{"compound": "CaPtAs2O8", "space_group": "C2/m", "method": "SevenNet-l3i5+D3(BJ) (machine-learned potential)", "formation energy per atom [eV atom⁻¹]": -1.4}
{"compound": "Pd8Sb2Sc", "space_group": "C2/m", "method": "r2SCAN meta-GGA", "400–700 nm absorption cross section per volume of a sphere in water in the small-particle limit [μm²/μm³]": 15, "700–1350 nm absorption cross section per volume of a sphere in water in the small-particle limit [μm²/μm³]": 5.3}
{"compound": "parascandolaite (potassium magnesium fluoride)", "method": "BLYP", "highest Γ-point phonon frequency including LO-TO splitting [cm^-1]": 508}
{"compound": "In0.0625Ga0.9375As0.875P0.125/GaAs on GaAs(001)", "method": "HSE06 with spin–orbit coupling", "CBM of GaAs relative to In0.0625Ga0.9375As0.875P0.125 [eV]": 0.014, "VBM of In0.0625Ga0.9375As0.875P0.125 relative to GaAs [eV]": -0.036, "calculated Eg(In0.0625Ga0.9375As0.875P0.125) [eV]": 1.327, "calculated Eg(GaAs) [eV]": 1.304}
{"compound": "Y2SnTe4", "space_group": "C2/m", "method": "r2SCAN+rVV10", "first-neighbor distance r(Y–Te) [Å]": 3.02, "first-neighbor distance r(Sn–Te) [Å]": 3.16}
{"compound": "GePuRbS4", "space_group": "P-1", "method": "r2SCAN+rVV10", "rubidium electric field gradient (Vzz) [×10²¹ V/m²]": 2.55, "Rb quadrupolar asymmetry parameter ηQ": 0.26, "Rb quadrupolar coupling constant CQ (absolute value) [MHz]": 8.22, "highest nuclear quadrupole resonance frequency of rubidium [MHz]": 4.16, "germanium electric field gradient (Vzz) [×10²¹ V/m²]": -3.06, "Ge quadrupolar asymmetry parameter ηQ": 0.43}
{"compound": "CdCu4Sc", "space_group": "F-43m", "system": "+2.4% biaxial strain in the (110) plane", "method": "PET-MAD-S 1.6 (machine-learned potential)", "lowest q = 0 optical phonon frequency ν_opt (minus sign if imaginary) [cm^-1]": 110.7}
{"compound": "Li(XeF2)3(AsF6)", "space_group": "P21", "method": "r2SCAN+rVV10", "modulus of elasticity in shear [GPa]": 7.1, "Young's modulus E [GPa]": 18.4, "Poisson ratio": 0.29, "volumetric mass density [g/cm^3]": 3.98, "bulk modulus [GPa]": 14.4, "universal anisotropic index": 1.4}
{"compound": "HfNbSb", "space_group": "Pmmn", "method": "r2SCAN meta-GGA", "DOS(EF) (with SOC) [per eV per atom]": 0.34}
{"compound": "YNiIn2", "space_group": "Cmcm", "system": "(001) surface, ending in In over YNi", "method": "r2SCAN meta-GGA", "vacuum work function [eV]": 4.2}
{"compound": "ordered Sc0.5In0.5N", "space_group": "P4mm", "method": "DFT (PBEsol)", "remark": "without LO-TO splitting", "highest optical phonon frequency at Γ [cm^-1]": 623}
{"compound": "BrF6PPb", "space_group": "P1", "method": "HSE06 hybrid DFT", "calculated Eg [eV]": 4.6}
{"compound": "Se4Ta4Te4Zn", "space_group": "F-43m", "method": "r2SCAN+rVV10", "B0 [GPa]": 68}
{"compound": "L12 Co3Ta", "method": "r2SCAN meta-GGA", "spectral reflectance R(λ) at 450 nm [%]": 63, "spectral reflectance R(λ) at 550 nm [%]": 64, "spectral reflectance R(λ) at 633 nm [%]": 61, "spectral reflectance R(λ) at 650 nm [%]": 60}
{"compound": "AlBiO3", "space_group": "Pmc21", "system": "at 300 K", "method": "r2SCAN meta-GGA", "median group velocity of heat-carrying phonons along the direction of highest thermal conductivity [km s⁻¹]": 2.5, "median relaxation time of heat-carrying phonons along the highest-κ direction [ps]": 8.4}
{"compound": "chalcopyrite As2BeSi", "system": "(110) surface", "method": "the study of adsorption in HSE06+D4 (starting from r2SCAN's structures)", "ΔE_ads(CO) at the HSE06-D4 level [eV]": -0.92}
{"compound": "AlB2Rh5Sc2", "space_group": "P4/mbm", "method": "r2SCAN meta-GGA", "unscreened plasma energy of the conduction electrons [eV]": 2.60, "lowest of the three principal unscreened plasma energies [eV]": 2.09, "solar energy absorption of an opaque layer [%]": 49, "daylight transmission at 10 nm thickness [%]": 25, "mean interband ε″ (800–2500 nm)": 27}
{"compound": "ordered LaPd2Sn0.5Ge1.5", "space_group": "P-4m2", "method": "r2SCAN meta-GGA", "La 5d contribution to N(EF) in states per eV per La atom": 0.86, "La 4f contribution to N(EF) in states per eV per La atom": 0.11, "Pd 4d contribution to N(EF) in states per eV per Pd atom": 0.33, "Sn 5s contribution to N(EF) in states per eV per Sn atom": 0.084, "Sn 5p contribution to N(EF) in states per eV per Sn atom": 0.39, "Ge 4s contribution to N(EF) in states per eV per Ge atom": 0.061}
{"compound": "lithium borohydride", "space_group": "Ama2", "method": "r2SCAN meta-GGA", "energy above the ground-state hull [meV atom⁻¹]": 20, "crystal binding energy relative to isolated atoms [eV atom⁻¹]": 3.20, "volumetric mass density [g/cm^3]": 0.72, "expt.": "LiBH4 (Pnma): density 0.666 g/cm³"}
{"compound": "Mo5Ta3", "space_group": "Imm2", "system": "at 4 GPa", "method": "vdW-DF2", "electronic density of states near the Fermi level (within about 0.2 eV) [states/eV per atom]": 0.492}
{"compound": "Fe3Hf2Ti", "space_group": "P4/mmm", "method": "r2SCAN meta-GGA", "bulk resistivity times mean free path along the axis where the product is largest [×10⁻¹⁶ Ω m²]": 26.9, "transport spin polarization [%]": 8}
{"compound": "GdAlH6", "space_group": "R-3m", "method": "r2SCAN meta-GGA", "first-neighbor distance r(Al–H) [Å]": 1.71, "first-neighbor distance r(Gd–H) [Å]": 2.32}
{"compound": "tetragonal Na3SbS4", "space_group": "P-421c", "method": "r2SCAN meta-GGA", "hydrostatic pressure coefficient of the energy gap [meV/GPa]": -30.0, "calculated ∂Eg/∂(ln V) [eV]": 0.70, "calculated volume deformation potential of the minimum direct band gap [eV]": 0.70, "bulk modulus [GPa]": 23.2}
{"compound": "fcc Pd (100)/cubic TiPtSn (100)", "method": "r2SCAN+rVV10 with HSE06 band edges", "remark": "this method failed a lab check: a barrier's change between two metals on one substrate", "barrier height ΦBn [eV]": 0.82, "barrier height ΦBp [eV]": 0.39}